Computed values

crystal & symmetry & functional & result \\
\hline
CuKPaSe$_{4}$ & P2$_{1}$/m, No. 11 & r2SCAN+rVV10 & modulus of the copper nuclear quadrupole coupling e²Qq/h 22.7 MHz; max. NQR freq. (Cu) 12.1 MHz \\
Rb3AuBrCl & P21/m & r2SCAN+rVV10 & modulus of the chlorine nuclear quadrupole coupling e²Qq/h 1.57 MHz; max. NQR freq. (Cl) 0.872 MHz \\
SrBAsO5 & P3121 & DFT-r2SCAN & modulus of the boron nuclear quadrupole coupling e²Qq/h 0.791 MHz; max. NQR freq. (B) 0.456 MHz; electric field gradient V$_{zz}$ at As 12.2 ×10²¹ V/m²; arsenic electric field gradient (EFG) asymmetry parameter 0.95; modulus of the arsenic nuclear quadrupole coupling e²Qq/h 91.4 MHz; max. NQR freq. (As) 52.1 MHz \\
Ca$_{2}$Ni$_{9}$Zr & R$\bar{3}$m, No. 166 & DFT-r2SCAN & modulus of the zirconium nuclear quadrupole coupling e²Qq/h 38.5 MHz; max. NQR freq. (Zr) 11.6 MHz \\
IrPtRuV & Pmmm, No. 47 & DFT-r2SCAN & modulus of the ruthenium nuclear quadrupole coupling e²Qq/h 31.3 MHz; max. NQR freq. (Ru) 8.96 MHz \\
InMg$_{6}$Pd & P4/mmm, No. 123 & DFT-r2SCAN & modulus of the indium nuclear quadrupole coupling e²Qq/h 67.3 MHz; max. NQR freq. (In) 11.2 MHz \\
Au$_{2}$I$_{4}$Zn & I$\bar{4}$2m, No. 121 & r2SCAN+rVV10 & modulus of the iodine nuclear quadrupole coupling e²Qq/h 463 MHz; max. NQR freq. (I) 137 MHz \\
Br$_{6}$GdSb & C2, No. 5 & r2SCAN+rVV10 & modulus of the antimony nuclear quadrupole coupling e²Qq/h 5.84 MHz; max. NQR freq. (Sb) 1.69 MHz \\
Au$_{4}$Ba$_{3}$Pd$_{4}$ & I$\bar{4}$3m, No. 217 & DFT-r2SCAN & modulus of the palladium nuclear quadrupole coupling e²Qq/h 137 MHz; max. NQR freq. (Pd) 41.0 MHz \\
HfNbPd & P4/nmm, No. 129 & DFT-r2SCAN & modulus of the niobium nuclear quadrupole coupling e²Qq/h 45.4 MHz; max. NQR freq. (Nb) 7.56 MHz; electric field gradient V$_{zz}$ at Pd -8.46 ×10²¹ V/m²; palladium electric field gradient (EFG) asymmetry parameter 0.00; modulus of the palladium nuclear quadrupole coupling e²Qq/h 135 MHz; max. NQR freq. (Pd) 40.5 MHz \\
HfTe$_{8}$Tl$_{3}$Y$_{3}$ & R$\bar{3}$m, No. 166 & r2SCAN+rVV10 & modulus of the hafnium nuclear quadrupole coupling e²Qq/h 349 MHz; max. NQR freq. (Hf) 74.9 MHz \\
Ba$_{2}$MoNpO$_{6}$ & I4/m, No. 87 & r2SCAN+U & modulus of the molybdenum nuclear quadrupole coupling e²Qq/h 0.819 MHz; max. NQR freq. (Mo) 0.233 MHz \\
C$_{9}$H$_{6}$BrClS & P2$_{1}$/c, No. 14 & r2SCAN+rVV10 & modulus of the bromine nuclear quadrupole coupling e²Qq/h 525 MHz; max. NQR freq. (Br) 263 MHz; electric field gradient V$_{zz}$ at Cl 34.6 ×10²¹ V/m²; chlorine electric field gradient (EFG) asymmetry parameter 0.10; modulus of the chlorine nuclear quadrupole coupling e²Qq/h 68.3 MHz; max. NQR freq. (Cl) 34.2 MHz \\
O$_{9}$Si$_{3}$SrZr & P$\bar{6}$c2, No. 188 & DFT-r2SCAN & modulus of the zirconium nuclear quadrupole coupling e²Qq/h 3.49 MHz; max. NQR freq. (Zr) 1.05 MHz; electric field gradient V$_{zz}$ at Si 2.36 ×10²¹ V/m²; silicon electric field gradient (EFG) asymmetry parameter 0.57 \\
Cr$_{3}$InSe$_{3}$ & P6$_{3}$/m, No. 176 & DFT-r2SCAN & modulus of the chromium nuclear quadrupole coupling e²Qq/h 9.38 MHz; max. NQR freq. (Cr) 5.16 MHz; electric field gradient V$_{zz}$ at Se -5.15 ×10²¹ V/m²; selenium electric field gradient (EFG) asymmetry parameter 0.24 \\
CuF$_{6}$HSr & P$\bar{1}$, No. 2 & DFT-r2SCAN & modulus of the copper nuclear quadrupole coupling e²Qq/h 129 MHz; max. NQR freq. (Cu) 64.6 MHz; electric field gradient V$_{zz}$ at H 0.74 ×10²¹ V/m²; hydrogen electric field gradient (EFG) asymmetry parameter 0.10; modulus of the hydrogen nuclear quadrupole coupling e²Qq/h 0.051 MHz; max. NQR freq. (H) 0.040 MHz \\
CaLaNi$_{2}$P$_{2}$ & P$\bar{3}$m1, No. 164 & DFT-r2SCAN & modulus of the lanthanum nuclear quadrupole coupling e²Qq/h 37.9 MHz; max. NQR freq. (La) 8.11 MHz; electric field gradient V$_{zz}$ at Ni 4.67 ×10²¹ V/m²; nickel electric field gradient (EFG) asymmetry parameter 0.00; modulus of the nickel nuclear quadrupole coupling e²Qq/h 18.3 MHz; max. NQR freq. (Ni) 9.15 MHz \\
BrInSb$_{2}$Se$_{4}$ & C2/m, No. 12 & r2SCAN+rVV10 & modulus of the bromine nuclear quadrupole coupling e²Qq/h 113 MHz; max. NQR freq. (Br) 57.1 MHz \\
H$_{9}$InN$_{2}$O$_{8}$P$_{2}$ & Fdd2, No. 43 & DFT-r2SCAN & modulus of the indium nuclear quadrupole coupling e²Qq/h 78.6 MHz; max. NQR freq. (In) 13.1 MHz; electric field gradient V$_{zz}$ at P 1.64 ×10²¹ V/m²; phosphorus electric field gradient (EFG) asymmetry parameter 0.75 \\
CuGe$_{2}$RuSr & I$\bar{4}$m2, No. 119 & DFT-r2SCAN & modulus of the ruthenium nuclear quadrupole coupling e²Qq/h 63.4 MHz; max. NQR freq. (Ru) 19.0 MHz; electric field gradient V$_{zz}$ at Cu 2.33 ×10²¹ V/m²; copper electric field gradient (EFG) asymmetry parameter 0.00; modulus of the copper nuclear quadrupole coupling e²Qq/h 12.4 MHz; max. NQR freq. (Cu) 6.20 MHz \\
Hf3Al3N & Fd-3m & DFT-r2SCAN & modulus of the nitrogen nuclear quadrupole coupling e²Qq/h 0.172 MHz; max. NQR freq. (N) 0.129 MHz \\
Cr$_{2}$Ge$_{3}$Ti$_{3}$ & P6$_{3}$/mcm, No. 193 & DFT-r2SCAN & modulus of the chromium nuclear quadrupole coupling e²Qq/h 3.21 MHz; max. NQR freq. (Cr) 1.60 MHz; electric field gradient V$_{zz}$ at Ge 7.64 ×10²¹ V/m²; germanium electric field gradient (EFG) asymmetry parameter 0.54; modulus of the germanium nuclear quadrupole coupling e²Qq/h 36.2 MHz; max. NQR freq. (Ge) 5.89 MHz \\
La$_{2}$MgOZr & P4/mmm, No. 123 & DFT-r2SCAN & modulus of the magnesium nuclear quadrupole coupling e²Qq/h 2.25 MHz; max. NQR freq. (Mg) 0.675 MHz; electric field gradient V$_{zz}$ at Zr -17.0 ×10²¹ V/m²; zirconium electric field gradient (EFG) asymmetry parameter 0.00; modulus of the zirconium nuclear quadrupole coupling e²Qq/h 72.3 MHz; max. NQR freq. (Zr) 21.7 MHz \\
HfPdGe & P-62m & DFT-r2SCAN & modulus of the palladium nuclear quadrupole coupling e²Qq/h 54.6 MHz; max. NQR freq. (Pd) 15.1 MHz \\
B$_{5}$BaKO$_{9}$ & P2$_{1}$/c, No. 14 & DFT-r2SCAN & modulus of the barium nuclear quadrupole coupling e²Qq/h 69.0 MHz; max. NQR freq. (Ba) 38.4 MHz \\
C$_{10}$H$_{22}$Cl$_{4}$Cu$_{2}$N$_{2}$ & P2$_{1}$/c, No. 14 & r2SCAN+rVV10 & modulus of the copper nuclear quadrupole coupling e²Qq/h 59.5 MHz; max. NQR freq. (Cu) 29.8 MHz \\
Cl$_{6}$KNp & R$\bar{3}$, No. 148 & r2SCAN+rVV10 & modulus of the chlorine nuclear quadrupole coupling e²Qq/h 12.1 MHz; max. NQR freq. (Cl) 6.35 MHz \\
B$_{4}$NbTa$_{2}$ & Immm, No. 71 & DFT-r2SCAN & modulus of the niobium nuclear quadrupole coupling e²Qq/h 37.3 MHz; max. NQR freq. (Nb) 5.87 MHz \\
Bi$_{2}$MoO$_{6}$ & Pbca, No. 61 & DFT-r2SCAN & modulus of the molybdenum nuclear quadrupole coupling e²Qq/h 7.92 MHz; max. NQR freq. (Mo) 2.25 MHz \\
CsK$_{2}$O$_{8}$P$_{2}$Sc & P$\bar{3}$m1, No. 164 & DFT-r2SCAN & modulus of the potassium nuclear quadrupole coupling e²Qq/h 0.446 MHz; max. NQR freq. (K) 0.223 MHz; electric field gradient V$_{zz}$ at Sc 1.45 ×10²¹ V/m²; scandium electric field gradient (EFG) asymmetry parameter 0.00; modulus of the scandium nuclear quadrupole coupling e²Qq/h 7.73 MHz; max. NQR freq. (Sc) 1.66 MHz \\
LaBiCu2O2S2 & P4mm & DFT-r2SCAN & modulus of the bismuth nuclear quadrupole coupling e²Qq/h 154 MHz; max. NQR freq. (Bi) 25.6 MHz; electric field gradient V$_{zz}$ at Cu -2.27 ×10²¹ V/m²; copper electric field gradient (EFG) asymmetry parameter 0.25; modulus of the copper nuclear quadrupole coupling e²Qq/h 12.1 MHz; max. NQR freq. (Cu) 6.09 MHz \\
Pb4GaSb3O13 & R3m & DFT-r2SCAN & modulus of the antimony nuclear quadrupole coupling e²Qq/h 173 MHz; max. NQR freq. (Sb) 51.8 MHz \\